Calculations on Tl8Cd3Zn9Te16 (space group P2, #3) with DFT-r2SCAN yield a cell volume of 1097 Å³ and a number of formula units Z of 1. With MS0, we obtain for rock-salt TiC (space group Fm-3m) a unit cell volume of 81.51 Å³ and a number of formula units Z of 4. Calculations on Sn2Ge3C (space group Imm2, #44) with DFT (LDA) yield a volume of the conventional unit cell (12 atoms) of 251.0 Å³. Calculations on Ti5O4 (space group I4/m, #87) with DFT-r2SCAN yield a unit cell volume of 186.5 Å³ and a number of atoms in the cell of 18. With DFT-PBEsol, we obtain for HfIrPtAu (space group Pmmm, #47) a unit-cell volume (Z = 1) of 64.15 Å³ and a volume per atom of 16.04 Å³. Calculations on SnSiO4 (space group Cmmm, #65) with DFT-PBEsol yield a unit cell volume of 119.4 Å³, a number of formula units Z of 2 and a volume per atom of 9.953 Å³. With r²SCAN+rVV10, we obtain for rock-salt ZnO (space group Fm-3m) a unit cell volume of 77.04 Å³ and a number of atoms in the cell of 8. With DFT-r2SCAN, we obtain for LiCuO2 (space group C2/m) a unit cell volume (Z = 2) of 74.40 Å³ and a volume per atom of 9.300 Å³. Calculations on Ca2PdNiZn (space group Imm2, #44) with vdW-DF3-opt1 yield a cell volume of 194.7 Å³ and a number of formula units Z of 2. Calculations on L10 FeNi (space group P4/mmm) with DFT-r2SCAN yield a conventional cell volume of 22.32 Å³ and a number of formula units Z of 1. Calculations on BGO (Bi4Ge3O12) with LAK yield a unit cell volume (Z = 4) of 1218 Å³. With DFT-PBEsol, we obtain for ordered In0.2Sc0.8N (space group I4/m, #87) a cell volume of 229.5 Å³ and a number of atoms in the cell of 20. Calculations on Al2PAs (space group R-3m, #166) with revPBE+D3(BJ) yield a conventional cell volume (hexagonal axes) of 194.9 Å³ and a number of formula units Z of 3. Calculations on MgSr2Zn (space group Fm-3m, #225) with DFT-PBEsol yield a volume of the unit cell of 502.4 Å³ and a number of formula units Z of 4. With DFT-r2SCAN, we obtain for Ti6P2O (space group C2/m) a unit cell volume (Z = 2) of 248.0 Å³ and a volume per atom of 13.78 Å³. Calculations on TaRh (space group P4/mmm, #123) with DFT-r2SCAN yield a cell volume of 31.20 Å³, a number of formula units Z of 1 and a volume per atom of 15.60 Å³.